Calculated properties

| compound | space group | system | method | remark | formation energy [eV] |
|---|---|---|---|---|---|
| K2Pb2O3 | I213 | neutral O vacancy, O-rich | r²SCAN+rVV10 | - | 3.79 |
| Mg2Ni3Sc3 | P63/mcm, hexagonal | neutral Sc on the Mg site (Sc_Mg), supercell size: 32 atoms, reference: pure elements | PBEsol | - | -0.23 |
| C2N4Ta3W3 | P3m1, trigonal | neutral vacancy on the N sublattice (V_N) (site 1 of 4), supercell size: 48 atoms, reference: pure elements | r²SCAN+SOC | doubtful: it includes the strain energy of another functional's geometry | 3.90 |
| La6P2S3Si | C2/m, monoclinic | neutral P on the S site (P_S) (site 1 of 2), supercell size: 36 atoms, reference: pure elements | PET-MAD-S 1.6 (machine-learned potential) | - | 1.57 |
| Sb3Se4 | - | neutral Sb vacancy (site 1 of 2) in a sheet, 28-atom cell, Sb-rich | LDA | doubtful: it includes the strain energy of another functional's geometry | -0.12 |
| AlN2Sc | Pmm2, orthorhombic | neutral vacancy on the N sublattice (V_N) (site 6 of 6), supercell size: 48 atoms, reference: pure elements | PBEsol | - | 3.97 |
| tetragonal Gd2Mo3O12 | - | neutral vacancy on the Mo sublattice (V_Mo), 4e site (0.21, 0.71, 0.64), under Mo-rich conditions | r²SCAN | - | 11.59 |
| Sc2HfPd3Ge3 | Amm2 | neutral Ge vacancy (next to 2 Hf, 3 Pd and 4 Sc), 36-atom cell, from the pure elements | PBEsol | - | 3.10 |
| In3Ga2Al3As8 | Cm | neutral In vacancy (site 2 of 3), 48-atom cell, from the pure elements | LDA | doubtful: it includes the strain energy of another functional's geometry | 3.28 |
| CFKMnO3 | P-6c2, hexagonal | neutral vacancy on the O sublattice (V_O), supercell size: 42 atoms, reference: pure elements | PBEsol | not the ground state | 4.39 |
| wurtzite GaN | - | neutral vacancy on the N sublattice (V_N), N-rich | r²SCAN | - | 4.03 |
| Ag3Cu2 | R-3m | neutral Ag vacancy (next to 9 Ag and 3 Cu), 35-atom cell, Ag-rich | r²SCAN | - | 0.80 |
| AlAu3Ca2Ga4 | P-4m2, tetragonal | neutral interstitial O (O_i), supercell size: 30 atoms, reference: pure elements | SevenNet-0 (machine-learned potential) | - | -2.94 |
| Ge4PtSr2Zn3 | P-4m2, tetragonal | neutral vacancy on the Zn sublattice (V_Zn) (5-fold site), supercell size: 30 atoms, reference: pure elements | r²SCAN+SOC | doubtful: it includes the strain energy of another functional's geometry | 0.74 |
| perovskite O3RuY | - | neutral vacancy on the O sublattice (V_O), 8d site (0.19, 0.56, 0.68), O-rich conditions | r²SCAN | - | 4.53 |
| MgSc2ZrO | P4/mmm | neutral Zr vacancy, 40-atom cell, from the pure elements | r²SCAN | - | 1.34 |
| BaBiLa | I4/mmm, tetragonal | neutral vacancy on the La sublattice (V_La), supercell size: 30 atoms, reference: pure elements | PBEsol | - | 0.87 |
| AsCaFeO5 | P212121, orthorhombic | neutral vacancy on the Fe sublattice (V_Fe), Fe-rich | r²SCAN+U | - | 6.15 |
| Ni2PdPtSi2 | P4mm, tetragonal | neutral Pd on the Si site (Pd_Si) (next to 4 Ni, 4 Pd and 1 Pt), supercell size: 24 atoms, reference: pure elements | HSE06 | doubtful: it includes the strain energy of another functional's geometry | 3.44 |
| C4Hf2NbTa | I4/mmm, tetragonal | neutral vacancy on the Hf sublattice (V_Hf), supercell size: 32 atoms, reference: pure elements | mBEEF | doubtful: it includes the strain energy of another functional's geometry | 6.86 |
| Mo2S5Se3V2 | Pm, monoclinic | neutral Se on the Mo site (Se_Mo) (next to 6 S), supercell size: 24 atoms, reference: pure elements | r²SCAN+rVV10 | doubtful: it includes the strain energy of another functional's geometry | 5.21 |
| BaCaInZn | F-43m, cubic | neutral vacancy on the Zn sublattice (V_Zn), supercell size: 32 atoms, reference: pure elements | PBEsol | - | 0.49 |
| MnPPd | P4/nmm, tetragonal | neutral vacancy on the Mn sublattice (V_Mn), supercell size: 24 atoms, reference: pure elements | PBEsol | - | 1.42 |
| Li3Ba2TaN4 | C2/c | neutral N vacancy, N-rich | r²SCAN | - | 4.05 |